Simulation summary

| Compound | Space group | System | Method | Near-Fermi-level density of states (DOS, window half-width ≈ 0.2 eV) [states/eV per atom] | Spin polarisation in the vicinity of the Fermi level [%] | Largest local magnetic moment (spin contribution) [Bohr magnetons] | measured |
|---|---|---|---|---|---|---|---|
| LaTiO3 | P3m1 | on the lattice of LaScO3 | revTPSS | 0.470 | 99.91 | 0.875 | unstrained LaTiO3 (Pnma): ordered moment 0.45 μB (for Ti, 10 K, G-type antiferromagnet, powder neutron diffraction) |